Simulation summary

According to r2SCAN, BaPdPtGa5 (Imm2) has a Bader volume averaged over Ba sites of 25.6 Å³, a Bader volume averaged over Pd sites of 21.3 Å³, a Bader volume averaged over Pt sites of 24.5 Å³ and a Bader volume averaged over Ga sites of 17.4 Å³.

At the r2SCAN level, Au3 Ba1 (R-3m) shows a Bader volume averaged over Ba sites of 27.1 Å³ and a Bader volume averaged over Au sites of 26.0 Å³.

According to r2SCAN, Ac1 Ag2 F8 In1 (P2/m) has a NN In–F separation of 2.09 Å, a NN Ag–F separation of 2.43 Å and a NN Ac–F separation of 2.46 Å.

At the r2SCAN level, SrCaPtAg (Amm2) shows a volume-normalized absorption cross section of a small nanosphere in water (400–700 nm) of 23 μm²/μm³ and a volume-normalized absorption cross section of a small nanosphere in water (700–1350 nm) of 9.0 μm²/μm³.

According to PBEsol, Zr2In (P63/mmc) (remark: without LO-TO splitting) has a highest optical phonon frequency at Γ of 207 cm⁻¹.

According to r2SCAN+rVV10, Se3 Sn1 Te1 (P6_3mc) has a mean Bader effective charge QB of Sn of 0.89 e, a mean Bader effective charge QB of Te of 0.80 e and a mean Bader effective charge QB of Se of -0.56 e.

At the r2SCAN level, Pt2 Zn13 (P-1) shows a stiffness coefficient c45 of 18.1 GPa, a stiffness coefficient c46 of -8.8 GPa and a stiffness coefficient c56 of 8.2 GPa.

At the r2SCAN level, Al5 Hf1 Ni2 (I4/mmm) shows a Hf 5d partial density of states at the Fermi level per eV per Hf atom of 0.54, a Ni 3d partial density of states at the Fermi level per eV per Ni atom of 0.37 and an Al 3p partial density of states at the Fermi level per eV per Al atom of 0.14.

At the PBEsol level, Co1 Si1 Sr1 (P4/nmm) shows a B0 of 40 GPa.

At the r2SCAN level, Mg5 Pd1 Zn2 (I4/mcm) shows a formation energy per atom of -0.21 eV atom⁻¹.

At the r2SCAN level, Cs1 O8 P2 Ru1 (R-3) shows an E_hull of 0.0 meV/atom, a cohesive energy per atom of 5.04 eV atom⁻¹ and a density of 3.79 g/cm^3.

According to r2SCAN+rVV10, Ag3 Se4 Tl1 Zr1 (P-43m) has a me* of 0.64 m0.

At the r2SCAN+rVV10 level, Ge1 La5 S4 (I4/m) shows an electron occupation of the 5d subshell per lanthanum atom of 2.0, an electron occupation of the 4f subshell per lanthanum atom of 0.2, a La 4f-band center vs. EF (occupied states) of -2.37 eV, an electron occupation of the 4s subshell per germanium atom of 1.3, a Ge 4s-band center vs. EF (occupied states) of -7.86 eV and an electron occupation of the 4p subshell per germanium atom of 2.9.

According to r2SCAN+rVV10, RbKBr2 (P4/mmm) has an electron effective mass for density of states calculations of 0.38 m0, an effective density of states for electrons at T = 300 K of 6e+18 cm^-3, an energy separation to the next conduction band of 1.11 eV, an effective mass of holes of 2.9 m0, a m*_DOS,h of 5.9 m0 and a VB effective density of states at 300 K of 3.6e+20 cm^-3.

At the AM05 level, Na1 O1 (P6_3/mmc) (P = 4.5 GPa) shows a lowest q = 0 optical phonon frequency ν_opt (minus sign if imaginary) of 117.2 cm⁻¹, a direction-averaged optical dielectric constant of 2.652, a zero-frequency electronic refractive index (directional average) of 1.628 and an optical anisotropy Δn (ne − no) of 0.203.

According to r2SCAN, NbFeIrZn (F-43m) has a net magnetic moment μ of 0.00 Bohr magnetons per atom.